Boltzmann equation in r2SCAN+U run on manganese iron vanadium oxide (Mn₃Fe₄V₆O₂₄) [P1̄] (remark: without scattering by spins) finished: r2SCAN+U Boltzmann-transport phonon thermal conductivity anisotropy factor (highest/lowest direction) at room temperature = 1.35, lattice thermal conductivity along the least conductive direction at room temperature (BTE, r2SCAN+U) = 1.47 W/(m·K), isotropically averaged lattice contribution to the thermal conductivity at room temperature (DFT+U, r2SCAN functional) = 1.73 W/(m·K)